Q: What does PET-OMat-S (machine-learned potential) give for Sc2OsAu [P4/mmm, No. 123]?
A: The cell volume is 72.91 Å³ and the number of formula units Z is 1.

Q: What does r2SCAN+rVV10 give for PdPS [Pbcn]?
A: The cell volume is 434.6 Å³ and the number of atoms in the cell is 24.